r²SCAN+U run on Cs2NiVI6 [Fm-3m] finished: volume = 37.8 Å^3/atom
r2SCAN run on KNiSe [Pnma] finished: volume = 24.6 Å^3/atom